GdMg2Ag in Fm-3m; r²SCAN; largest spin moment within a sphere 7.37 μB
SrMnGaP in P4/nmm; r2SCAN+rVV10; largest spin moment within a sphere 3.54 μB
PuTeCl in P21/m; r2SCAN+rVV10; largest spin moment within a sphere 4.82 μB
MnPtSb6 in C2/m; r2SCAN+rVV10; largest spin moment within a sphere 3.20 μB; mean spin splitting in the top 1 eV of filled states 0.139 eV; mean spin splitting in the bottom 1 eV of empty states 0.090 eV; largest spin polarisation of a current 5 %; best other order less best altermagnet 49 meV per magnetic atom
Ca3MnN3 in P63/m; r²SCAN; largest spin moment within a sphere 1.56 μB
MgCo2Al in P4/mmm; r²SCAN; largest spin moment within a sphere 1.25 μB
NaVO(AsO4) in P21/c; r2SCAN+U; largest spin moment within a sphere 0.73 μB; best other order less best altermagnet -4.1 meV per magnetic atom
MnAuTe2 in P21/m; r2SCAN+rVV10; largest spin moment within a sphere 4.03 μB
Rb3Bi2UTe6 in C2/m; r2SCAN+rVV10; largest spin moment within a sphere 2.82 μB
CsKMn2Cl6 in C2/c; r2SCAN+U+rVV10; largest spin moment within a sphere 4.30 μB; best other order less best altermagnet -0.1 meV per magnetic atom
Ti5Cr in Cmmm; r²SCAN; largest spin moment within a sphere 3.18 μB
CeCd3 in Fm-3m; r²SCAN; largest spin moment within a sphere 1.05 μB
CsLiPuTe3 in Cmcm; r2SCAN+rVV10; largest spin moment within a sphere 4.51 μB
ScNiRh4Ga2 in P4/mmm; r²SCAN; largest spin moment within a sphere 1.10 μB
Mn2PtBr8 in C2/m; r2SCAN+U+rVV10; largest spin moment within a sphere 4.38 μB
AuZrF6 in P-1; r2SCAN+rVV10; largest spin moment within a sphere 0.62 μB
Gd3Sn7 in Cmmm; r²SCAN; largest spin moment within a sphere 7.17 μB
MnFeAl2 in P4/mmm; r²SCAN; largest spin moment within a sphere 3.16 μB
AgFe(SeO4)2 in C2/m; r2SCAN+U; largest spin moment within a sphere 4.01 μB
CaV3O5 in P21/m; r2SCAN+U; largest spin moment within a sphere 2.00 μB; best other order less best altermagnet -41 meV per magnetic atom
Tl3BiPu2Se6 in C2/m; r2SCAN+rVV10; largest spin moment within a sphere 4.83 μB
SrFe2Cl8 in C2/c; r2SCAN+U+rVV10; largest spin moment within a sphere 3.86 μB; best other order less best altermagnet -3.8 meV per magnetic atom
Cr3Fe4 in I4/mmm; r²SCAN; largest spin moment within a sphere 2.76 μB
KTlOs2O8 in C2/m; r²SCAN; largest spin moment within a sphere 0.29 μB